{"formula": "antiperovskite Ti3InN", "xc": "PET-OMat-S (machine-learned potential)", "volume of the conventional unit cell [Å³]": 74.31, "number of atoms in the cell": 5}
{"formula": "LiCdCl3", "sg": "Pm-3m", "xc": "r2SCAN", "conventional cell volume (5 atoms) [Å³]": 137.9, "volume per atom [Å³]": 27.57}
{"formula": "YSc2Pb4", "sg": "Immm", "xc": "HSE06", "unit cell volume (Z = 2) [Å³]": 387.9}
{"formula": "CuPdBiSe3", "sg": "P212121", "xc": "HSE06", "cell volume (24 atoms) [Å³]": 567.1}
{"formula": "Cu2Ni2MnF10", "sg": "P42/mnm", "xc": "HSE06", "unit cell volume (30 atoms) [Å³]": 349.2, "volume per atom [Å³]": 11.64}
{"formula": "NaCaP", "sg": "P-62m", "xc": "r2SCAN+rVV10", "cell volume V (9 atoms) [Å³]": 201.6}
{"formula": "TlPbOF", "sg": "Pmc21", "xc": "r2SCAN+rVV10", "cell volume V (8 atoms) [Å³]": 160.3}
{"formula": "HgBe4Te5", "sg": "I-4m2", "xc": "r2SCAN+rVV10", "volume of the unit cell (Z = 2) [Å³]": 491.8}
{"formula": "ordered Al0.75In0.25N", "sg": "Pm-3m", "xc": "PET-OMat-S (machine-learned potential)", "conventional cell volume [Å³]": 78.39, "number of atoms in the cell": 8, "volume per atom [Å³]": 9.799}
{"formula": "W3Mn", "sg": "Cmmm", "xc": "HSE06", "remark": "doubtful", "volume of the conventional unit cell (Z = 2) [Å³]": 125.5}
{"formula": "SrHOBr", "sg": "P63mc", "xc": "vdW-DF2", "conventional cell volume [Å³]": 172.1, "number of formula units Z": 2}
{"formula": "GaOCl", "sg": "Pbca", "xc": "HSE06", "conventional cell volume [Å³]": 536.9, "number of formula units Z": 8, "volume per atom [Å³]": 22.37}
{"formula": "Pt2NiCoAl6", "sg": "P3m1", "xc": "r2SCAN", "volume of the unit cell (10 atoms) [Å³]": 147.5, "volume per atom [Å³]": 14.75}
{"formula": "In2Al2PBi3", "sg": "R3m", "xc": "vdW-DF-C09", "unit cell volume (hexagonal axes, 24 atoms) [Å³]": 772.2, "volume per atom [Å³]": 32.18}
{"formula": "CrF2", "sg": "P21/c", "xc": "rVV10", "unit cell volume (Z = 2) [Å³]": 79.86, "volume per atom [Å³]": 13.31}
{"formula": "Sr3Ti2SnO9", "sg": "P4/mmm", "xc": "r2SCAN", "volume of the unit cell (15 atoms) [Å³]": 187.2}
{"formula": "EuMn7O12", "sg": "Im-3", "xc": "r2SCAN+U", "cell volume V (40 atoms) [Å³]": 412.4}
{"formula": "RuNiAl2", "sg": "P4/mmm", "xc": "PBE", "conventional cell volume [Å³]": 51.61, "number of atoms in the cell": 4, "volume per atom [Å³]": 12.90}
{"formula": "K2HgCdF6", "sg": "P21/c", "xc": "r2SCAN", "unit-cell volume (20 atoms) [Å³]": 333.8, "volume per atom [Å³]": 16.69}
{"formula": "Hf2MnRh", "sg": "P4/mmm", "xc": "r2SCAN", "volume of the unit cell [Å³]": 65.48, "number of formula units Z": 1}
{"formula": "BaPO3F", "sg": "Pnma", "xc": "r2SCAN", "unit cell volume [Å³]": 361.7, "number of formula units Z": 4}
{"formula": "ScCu2Ga3", "sg": "P6/mmm", "xc": "r2SCAN", "unit cell volume (6 atoms) [Å³]": 91.92}
{"formula": "ZnAl2GeN4", "sg": "I-42m", "xc": "r2SCAN+rVV10", "unit-cell volume (16 atoms) [Å³]": 172.8}
{"formula": "TiTe5", "sg": "Cmmm", "xc": "PBEsol", "volume of the unit cell [Å³]": 338.8, "number of formula units Z": 2}